According to r2SCAN with spin–orbit coupling, LaBiSe3 in Pnma, orthorhombic has a VB spin splitting of 0.00 meV, a valence-band spin-splitting coefficient α of 0.00 eV Å, a spin-splitting energy ΔE (CB) of 0.00 meV and a spin-splitting coefficient α for conduction electrons of 0.00 eV Å.
At the r2SCAN with spin–orbit coupling level, RbKCeF6 in P-31c, trigonal shows a VB spin splitting of 0.00 meV, a valence-band spin-splitting coefficient α of 0.00 eV Å, a spin-splitting energy ΔE (CB) of 0.00 meV and a spin-splitting coefficient α for conduction electrons of 0.00 eV Å.
According to r2SCAN with spin–orbit coupling, TlRhO2 in P21/m has a VB spin splitting of 0.00 meV, a valence-band spin-splitting coefficient α of 0.00 eV Å, a spin-splitting energy ΔE (CB) of 0.00 meV and a spin-splitting coefficient α for conduction electrons of 0.00 eV Å.
According to r2SCAN with spin–orbit coupling, C10H12O8 in P-1, triclinic has a VB spin splitting of 0.00 meV, a valence-band spin-splitting coefficient α of 0.00 eV Å, a spin-splitting energy ΔE (CB) of 0.00 meV and a spin-splitting coefficient α for conduction electrons of 0.00 eV Å.